DFT results

vdW-DF predicts that In2PSb [R3m] has a volume of the conventional unit cell (hexagonal axes) of 798.5 Å³ and a number of atoms in the cell of 24.

r2SCAN gives Sc3O7As [R3m, rhombohedral] a volume of the conventional unit cell (hexagonal axes, 33 atoms) of 448.5 Å³.

r²SCAN+rVV10 gives Ni2MoTi3 [P4/mmm, tetragonal] a volume of the conventional unit cell of 84.20 Å³ and a number of formula units Z of 1.

PBEsol predicts that SnInAu2Ba [I-4m2, tetragonal] has a volume of the conventional unit cell (Z = 2) of 254.8 Å³ and a volume per atom of 25.48 Å³.